First-principles data

Q: What does r2SCAN+U give for V₃TiO₈ (Cc)?
A: The effective density of valence states at 300 K is 1.6e+20 per cm³, the distance to the next valence band of its spin is 0.06 eV and the distance to the valence top of the other spin is 2.19 eV.

Task: estimate the r2SCAN+rVV10 with HSE06 band edges result for nickel replacing palladium in PdGeSeS₂ (C2/m).
Answer: zero phonon line (electron capture at charge +1) 1.89 eV, relaxation energy (electron capture at charge +1) 0.18 eV, mean phonon energy (electron capture at charge +1) 19 meV, lower bound on the Huang Rhys factor (electron capture at charge +1) 9.3, classical barrier to nonradiative capture (electron capture at charge +1) 4.05 eV and emission peak if radiative (electron capture at charge +1) 1.71 eV